Computed values

At the DFT-r2SCAN level, Mg45ScY12 (R3m) shows a unit cell volume (hexagonal axes) of 4329 Å³, a number of formula units Z of 3 and a volume per atom of 24.88 Å³.
According to r2SCAN+rVV10, Ba2SnTiO6 (Fm-3m) has a unit cell volume of 531.3 Å³ and a number of formula units Z of 4.